At the r2SCAN meta-GGA level, a (10-11)-oriented surface of F6 Ge1 Mg1 (space group R-3) (top layer half a layer of Mg, then F) shows a filled surface states above valence top of 1.11 eV and a tensile surface stress averaged over directions of -0.7 N/m.
At the r2SCAN+rVV10 level, amorphous As45In15Se40 (remark: a learned potential made the glass) shows a density of 4.967 g/cm³, a Young's modulus of 23.639 GPa, a mean coordination of 3.063, a mean bond length of 2.567 Å and a formation energy of -0.167 eV/atom.
According to r2SCAN with HSE06 band edges, a vacancy on the O sublattice (V_O) in Ir1 O9 P3 (space group P-1) (Wyckoff position 2i (0.33, 0.88, 0.07), at the chemical potential limit that most favours the defect) (remark: further charges may be stable) has a formation energy with Fermi level in mid gap of 1.05 eV.
At the r2SCAN+rVV10 with HSE06 band edges level, interstitial H (H_i) in chalcopyrite MgGeSb2 (at the chemical potential limit most favorable to the defect) shows a formation energy with Fermi level at valence band top (charge +1) of 1.16 eV, a formation energy with Fermi level at valence band top (charge 0) of 2.00 eV and a formation energy with Fermi level at valence band top (charge -1) of 2.17 eV.
At the r2SCAN meta-GGA level, the Ta-Be compound TaBe (space group Cmcm) shows a unscreened plasma energy of free electrons of 5.29 eV, a least unscreened plasma energy over polarisations of 4.64 eV, a lowest plasmon of 20.39 eV, a plasmonic quality −ε1/ε2 at 633 nm of 0.17, a sunlight absorbed by an opaque piece of 42 % and a daylight through a 10 nm film of 44 %.
According to r2SCAN meta-GGA, the yttrium manganese iron boride YMnFeB2 (space group I-4m2) has a shear modulus of 93.1 GPa, a Young's modulus of 224 GPa, a Poisson ratio of 0.20, a density of 5.96 g/cm³, a hydrostatic bulk modulus of 123 GPa and a universal anisotropy index of 0.79.
At the MACE-MPA-0 (machine-learned potential) level, antiperovskite La3InO (space group Pm-3m) (at 0.5 GPa) shows a lowest optical phonon at the zone centre (negative if imaginary) of 64.72 cm⁻¹.
According to r2SCAN meta-GGA, the strontium cobalt boride SrCo12B6 (space group R-3m) has an energy of formation of -0.17 eV per atom.
At the HSE06 hybrid DFT level, a vacancy on the W sublattice (V_W) in tin tungsten oxide Sn5W8O22 (space group P6_3/m) (site multiplicity 12, Wyckoff letter i, coordinates 0.06, 0.22, 0.56) (remark: further charges may be stable) shows a transition level above valence band (-1/-2) of 1.36 eV, a transition level below conduction band (-1/-2) of 0.99 eV, a transition level above valence band (-2/-3) of 1.73 eV, a transition level below conduction band (-2/-3) of 0.62 eV, a transition level above valence band (-3/-4) of 1.91 eV and a transition level below conduction band (-3/-4) of 0.44 eV.
At the r2SCAN+rVV10 level, Ge1 Pt1 S4 (space group P2/m) shows a hole mass (normal to the ab plane) of 0.45 m_e, a hole mass (along b) of 2.1 m_e and a hole mass (along a) of 2.4 m_e.
At the r2SCAN meta-GGA level, Ga1 In3 S1 Se3 (space group R3m) shows a mean electron mass of 0.13 electron masses.
According to r2SCAN meta-GGA, the La-Zn-Sn compound La6ZnSn2 (space group P-62m) has a states at the Fermi level per eV per atom of its element (La 5d) of 0.81, a states at the Fermi level per eV per atom of its element (La 4f) of 0.088, a states at the Fermi level per eV per atom of its element (Zn 3d) of 0.017, a states at the Fermi level per eV per atom of its element (Sn 5s) of 0.013 and a states at the Fermi level per eV per atom of its element (Sn 5p) of 0.17.
At the DFT (PBEsol) level, As1 C1 Hf2 (space group P6_3/mmc) shows a bulk modulus of 180 GPa.
According to r2SCAN meta-GGA, LiAgAlInS4 (space group I-4) (+2.25% shear strain between [001] and [100]) has a mean electron mass of 0.30 electron masses.
At the r2SCAN+rVV10 level, Cd8 Se1 Te7 (space group F-43m) shows a volume of 33.8 Å³ per atom.
At the TM level, the strontium beryllium phosphide SrBe2P2 (space group I4/mmm) shows a hole mass (harmonic mean over directions) of 0.207 m_e.
According to r2SCAN with HSE06 band edges, Te on S's site in Zn2TeS (space group Cm) (site 2a at 0.92 0 0.28, in the growth that favours it most) has a formation energy with Fermi level in mid gap of -0.07 eV.
According to HSE06 hybrid DFT, F7 O4 Y5 (space group C2) has a calculated band gap of 7.00 eV.
According to r2SCAN+U, O5 P1 W1 (space group P2_12_12_1) (remark: without LO-TO splitting) has a top optical phonon of 1261 cm⁻¹.
According to r2SCAN+rVV10 with HSE06 band edges, F on the S site (F_S) in mercury cadmium sulfide HgCdS2 (space group Pmn2_1) (2a site, fractional coordinates 0, 0.42, 0.12, growth limit where the defect forms most readily) has a formation energy with Fermi level in mid gap of 0.60 eV.
According to AMSET without the carriers' screening of phonons (r2SCAN's bands fitted to HSE06's, with spin-orbit coupling), tetradymite-type Bi2Te2Se (space group R-3m) has a Seebeck coefficient with 10¹⁹ holes per cm³ at 600 K by AMSET of 170 μV/K, a rate at which polar phonons scatter holes in the pure crystal at 600 K of 139.4 per ps, a share of polar phonons in the pure crystal's scattering of holes at 600 K of 83 % and a conductivity with 10¹⁹ holes per cm³ at 600 K by AMSET of 61 S/cm.
At the r2SCAN meta-GGA level, the potassium niobium oxide KNb3O8 (space group Cmcm) (remark: the highest of several in any direction) shows a LO phonon at Γ of 1002 cm⁻¹.
According to r2SCAN+U, B6 Co1 O12 Ra2 (space group R-3) has an energy above hull of 0.0 meV/atom, a density of 5.08 g/cm³ and a formation energy with spin-orbit coupling of -2.734 eV/atom.
At the r2SCAN meta-GGA level, the Y-Mg-Ga compound Y2MgGa9 (space group P4/mmm) shows an absorption of a small sphere in water (400 to 700 nm) of 7.7 μm²/μm³ and an absorption of a small sphere in water (700 to 1350 nm) of 2.3 μm²/μm³.